Formula; Space group; System; Functional; Remark; Result
Eu3IBrF4; I4mm; -; r2SCAN+rVV10; -; "D_calc 6.53 g/cm3; formation energy with respect to competing phases 16 meV/atom; cohesive energy 5.02 eV per atom"
Sr₂CuMnO₆; Fm-3m; -; DFT (r2SCAN); -; "D_calc 5.69 g/cm3; formation energy with respect to competing phases 144 meV/atom; cohesive energy 4.80 eV per atom; density of states at the Fermi level 0.35 per eV per atom"
GaGe3Si6; I-4m2; -; PBEsol, at 300 K with vibrations; -; atomic volume at 300 K with phonon contributions (PBEsol) 21.19 Å^3/atom
WSeS; R3m; -; DFT (r2SCAN); -; ε∞ 11.28
ordered Si₀.₅Sn₀.₅; Fm-3m; -; DFT-PBE; -; average volume per atom 22.6 Å^3/atom
VBr3; P-1; u: 5.9, double counting: following, kelvin: 600; PBEsol+DMFT at 600 K with U = 5.9 eV, paramagnetic; -; "largest long-lived local moment along one axis in paramagnetic DMFT 2.1 μ_B; maximum instantaneous local moment along a single axis (DMFT) 2.32 μ_B"
MgMnSi₂O₆; C2/c; -; r2SCAN+U; -; calculated direct band gap 3.63 eV
Ir; -; under an applied pressure of 8 GPa; DFT (r2SCAN); -; "mean density of states in a window of roughly ±0.2 eV centred on EF 0.864 states/eV per atom; Fermi-surface average of vF 8.302 10⁵ m/s"
MoIrPt; Pnma; -; DFT (r2SCAN); -; "D_calc 18.04 g/cm3; cohesive energy 6.46 eV per atom; density of states at the Fermi level 0.639 per eV per atom"
VAsO5; P-1; +1% biaxial strain in the (001) plane; PBE+D3(BJ); doubtful; directionally averaged hole effective mass (harmonic mean) 7.212 mₑ
MgGeN2; P3m1; -; PET-MAD-S 1.6 (machine-learned potential); -; softest optical mode frequency at q = 0 (negative if unstable) 172.1 1/cm
KNa₃Mg₄Sb₄; I4mm; -; DFT-PBEsol; doubtful; directionally averaged hole effective mass (harmonic mean) 0.266 mₑ